Simulation summary

Ti4AlSn (space group C2/m, monoclinic) | HSE06 | average DOS within approximately ±0.2 eV of the Fermi level 0.402 states/eV per atom
LaPt2Si2 (space group I4/mmm, tetragonal) | HSE06 | average DOS within approximately ±0.2 eV of the Fermi level 0.437 states/eV per atom
Ti4MnCu3 (space group P4/mmm, tetragonal) | PBEsol | average DOS within approximately ±0.2 eV of the Fermi level 1.014 states/eV per atom | spin polarization near the Fermi level 4.43 % | maximum atom-resolved spin moment 0.432 μ_B
HfRuNiAl (space group F-43m, cubic) | PBEsol | average DOS within approximately ±0.2 eV of the Fermi level 0.638 states/eV per atom | mean Fermi velocity ⟨v_F⟩ 4.083 10⁵ m/s
Fe2Ir3Zn(1 1 0) slab (space group P4/mmm, tetragonal), 5.7 Å thick | PBEsol | average DOS within approximately ±0.2 eV of the Fermi level 1.247 states/eV per atom | spin polarization near the Fermi level 9.39 % | maximum atom-resolved spin moment 2.640 μ_B
Cu8SnGe (space group P422, tetragonal), uniaxially strained by +1% along [110] | LDA | average DOS within approximately ±0.2 eV of the Fermi level 0.274 states/eV per atom
CaYPt2Ga (space group Imm2) | r2SCAN | average DOS within approximately ±0.2 eV of the Fermi level 0.601 states/eV per atom | VRH shear modulus G 38.19 GPa | VRH Young's modulus 102.0 GPa | Voigt-Reuss-Hill Poisson ratio ν_VRH 0.336 | polycrystalline longitudinal sound velocity 4.056 km/s | transverse wave speed c_T in a polycrystalline solid 2.015 km/s
Ag3Al5 (space group Fmm2) | LAK (remark: doubtful) | average DOS within approximately ±0.2 eV of the Fermi level 0.342 states/eV per atom
Ba2Pd4As3Sb (space group P-4m2, tetragonal) | LDA | average DOS within approximately ±0.2 eV of the Fermi level 0.590 states/eV per atom
BaCaZn2Ge2 (space group P-3m1) | PBEsol | average DOS within approximately ±0.2 eV of the Fermi level 0.208 states/eV per atom | VRH shear modulus G 34.74 GPa | VRH Young's modulus 84.16 GPa | c11 123.8 GPa | c12 24.19 GPa | c13 34.11 GPa
HgZrPd (space group P4/nmm, tetragonal) | rMS-RPBEl | average DOS within approximately ±0.2 eV of the Fermi level 0.540 states/eV per atom
Ca2HfNb3Ir4 (space group C222, orthorhombic), at 4 gigapascals | PBEsol | average DOS within approximately ±0.2 eV of the Fermi level 0.376 states/eV per atom